Computed values

crystal & system & functional & substitution energy E_sub [eV] \\
\hline
magnesium metasilicate post-perovskite & B substituting for Si (B_Si), site fraction 1/12 & MACE-MPA-0+D3(BJ) (machine-learned potential) & 3.97 \\